DFT results

Ag3Cu2Sr in No. 191 by r²SCAN -> Re(ε) at 633 nm -13, absorptive part ε2 of the complex permittivity for 633 nm light 6.2
Ni3Te4 in C2/m by r²SCAN -> Re(ε) at 633 nm -11, absorptive part ε2 of the complex permittivity for 633 nm light 14
Ac4Br2PtRh in No. 10 by r2SCAN+rVV10 -> Re(ε) at 633 nm 1.6, absorptive part ε2 of the complex permittivity for 633 nm light 9.1
AuBaSi3Sr in No. 69 by r²SCAN -> Re(ε) at 633 nm 10, absorptive part ε2 of the complex permittivity for 633 nm light 16
AlInLa in No. 187 by r²SCAN -> Re(ε) at 633 nm 3.1, absorptive part ε2 of the complex permittivity for 633 nm light 16
Cu4GaGe3La2 in No. 115 by r²SCAN -> Re(ε) at 633 nm 1.5, absorptive part ε2 of the complex permittivity for 633 nm light 16
B4CrMn in No. 71 by r²SCAN -> Re(ε) at 633 nm 4.3, absorptive part ε2 of the complex permittivity for 633 nm light 17
La6GeSb2Se3 in C2/m by r2SCAN+rVV10 -> Re(ε) at 633 nm 7.3, absorptive part ε2 of the complex permittivity for 633 nm light 6.0
GaRh2Si in No. 123 by r²SCAN -> Re(ε) at 633 nm -1.8, absorptive part ε2 of the complex permittivity for 633 nm light 17
BaInGe in P63/mmc by r²SCAN -> Re(ε) at 633 nm 11, absorptive part ε2 of the complex permittivity for 633 nm light 17
AuCuInTi in No. 216 by r²SCAN -> Re(ε) at 633 nm 4.5, absorptive part ε2 of the complex permittivity for 633 nm light 13
Ca3Au4Sb2 in C2/m by r²SCAN -> Re(ε) at 633 nm 12, absorptive part ε2 of the complex permittivity for 633 nm light 25
Pr2Zn5Sn in Cmcm by r²SCAN -> Re(ε) at 633 nm -0.57, absorptive part ε2 of the complex permittivity for 633 nm light 18